[MACE-MPA-0 (machine-learned potential)] Ag₅I₂PS₄ [Amm2, No. 38]: cell volume = 617.2 Å³, number of formula units Z = 2
[GGA-PBEsol] chalcopyrite As₂SnZn: unit cell volume = 400.2 Å³, number of formula units Z = 4
[r²SCAN] Au₂Sc₂Zn₁₅ [R3̄m, No. 166]: volume of the conventional unit cell (hexagonal axes) = 870.4 Å³, number of atoms in the cell = 57
[MACE-MPA-0 (machine-learned potential)] AlTa₂Ti₃W₆ [Imm2, No. 44]: volume of the unit cell (Z = 2) = 392.7 Å³
[rigid-ion Morse (force field)] O₂Ti [P6₄22, No. 181]: volume of the unit cell (Z = 3) = 172.7 Å³
[r²SCAN] L21 Pd₂SnTi: cell volume = 264.4 Å³, number of formula units Z = 4, volume per atom = 16.52 Å³
[r²SCAN] In₂K₃Pt₄ [C2/c, No. 15]: unit-cell volume = 784.4 Å³, number of atoms in the cell = 36
[RPBE] sphalerite SeZn: unit cell volume (Z = 4) = 202.8 Å³, volume per atom = 25.35 Å³
[PET-OMat-S+D3(BJ) (machine-learned potential)] AgAlSeTe [I2₁2₁2₁, No. 24]: cell volume (Z = 4) = 431.5 Å³
[PET-OMAD-S (machine-learned potential)] Ba2SrWO6 [I4/m]: conventional cell volume (20 atoms) = 311.4 Å³
[optB86b-vdW] HfZr [P3̄m1, No. 164]: unit cell volume = 89.45 Å³, number of atoms in the cell = 4
[BEEF-vdW] Ga₂MgTe₄ [I422, No. 97]: cell volume V (14 atoms) = 436.7 Å³